DFT results

Li2NaSb2Y (space group P-3m1) by SCAN => unit cell volume 136.3 Å³, number of formula units Z 1
fluorite-type SiO2 (space group Fm-3m) by MACE-MPA-0 (machine-learned potential) => unit cell volume 95.46 Å³, number of atoms in the cell 12
HgI6PaSn (space group P-31c) by r²SCAN+rVV10 => cell volume V (18 atoms) 837.2 Å³
KAg2PO3S (space group Cm) by DFT (r2SCAN) => unit cell volume (16 atoms) 261.5 Å³
Nb2O5 (space group Pbam) by MACE-MPA-0 (machine-learned potential) => unit cell volume (14 atoms) 248.1 Å³
CNaO5U (space group Pmn21) by r²SCAN+U => cell volume 230.4 Å³, number of formula units Z 2
β-As2Te3 (space group R-3m) by r²SCAN+rVV10 => unit cell volume (hexagonal axes, Z = 3) 425.1 Å³
CuInSnTe2Se2 (space group P1) by PET-MAD-S 1.6+D3(BJ) (machine-learned potential) => unit cell volume 204.1 Å³, number of formula units Z 1
IrMgP2 (space group R3m) by DFT-PBE => unit cell volume (hexagonal axes, 12 atoms) 252.0 Å³
Bi8InIrO48Sc6Sr16 (space group P-1) by r²SCANh => unit cell volume 1094 Å³, number of formula units Z 1, volume per atom 13.68 Å³
As2BiIn4N (space group I-4) by SevenNet-l3i5 (machine-learned potential) => cell volume 442.1 Å³, number of formula units Z 2
BaHfS3 (space group C2/m) by DFT (r2SCAN) => unit cell volume 516.0 Å³, number of atoms in the cell 20
BiO6Pb2Sc (space group Fm-3m) by DFT-PBE => unit cell volume 583.2 Å³, number of formula units Z 4
NiAs-type NbS by PET-OMAD-S (machine-learned potential) => unit-cell volume (4 atoms) 60.54 Å³
Ge4Si3Sn (space group I-42m) by PET-MAD-S 1.6 (machine-learned potential) => unit cell volume 736.2 Å³, number of formula units Z 4, volume per atom 23.01 Å³
Br3Cl3CrRu (space group R3) by r²SCAN+U => unit cell volume (hexagonal axes) 624.2 Å³, number of atoms in the cell 24, volume per atom 26.01 Å³